crystal	space group	case	theory	remark	result
magnesium cobalt ruthenium antimonide (Mg₂CoRuSb₂)	Ibam	-	DFT (r2SCAN)	-	energy above the convex hull 73 meV per atom; cohesive energy 3.53 eV per atom; DOS at the Fermi level 0.52 per eV per atom; Sommerfeld constant without mass enhancement 7.38 mJ/(mol K²); volumetric mass density 6.64 g/cm³; formation energy per atom including spin-orbit coupling -0.271 eV per atom
iron nickel silicide (Fe₃NiSi₄)	R3	at p = 2.5 GPa	PBEsol+DMFT	-	Sommerfeld coefficient 34.568 mJ/(mol K²)
amorphous (TiO₂)₀.₈₃(Bi₂O₃)₀.₁₇	-	-	r2SCAN+rVV10	a learned potential made the glass	S_vib(300 K) 2.44 k_B per atom; energy of zero-point motion 67.8 meV per atom
Mo-Mn compound Mo₈Mn	I4/mmm	-	DFT (r2SCAN)	-	energy above the convex hull 47 meV per atom; cohesive energy 5.32 eV per atom; DOS at the Fermi level 0.65 per eV per atom; Sommerfeld constant without mass enhancement 13.77 mJ/(mol K²); volumetric mass density 9.84 g/cm³
La-Mg-Rh compound La₇Mg₃Rh₂	Cm	-	DFT (r2SCAN)	-	energy above the convex hull 8 meV per atom; cohesive energy 4.01 eV per atom; DOS at the Fermi level 0.88 per eV per atom; Sommerfeld constant without mass enhancement 25.0 mJ/(mol K²); volumetric mass density 5.76 g/cm³
Ta-Co-Ag compound Ta₄Co₇Ag	R-3m	-1% uniaxial strain parallel to [1-100]	PBEsol+DMFT	-	Sommerfeld coefficient 49.37 mJ/(mol K²)
Sc-Ga-Al compound Sc₂Ga₂Al	Fdd2	-	DFT (r2SCAN)	-	energy above the convex hull 57 meV per atom; cohesive energy 4.07 eV per atom; DOS at the Fermi level 0.67 per eV per atom; Sommerfeld constant without mass enhancement 7.95 mJ/(mol K²); volumetric mass density 4.58 g/cm³
Ca2FeSbO6	P21/c	-	r2SCAN+U	-	Cv (T = 50 K) 21 J/(mol K); Cv (T = 100 K) 76 J/(mol K); Cv (T = 200 K) 156 J/(mol K); Cv (T = 298 K) 195 J/(mol K); Cv (T = 600 K) 233 J/(mol K); Cv (T = 1000 K) 243 J/(mol K)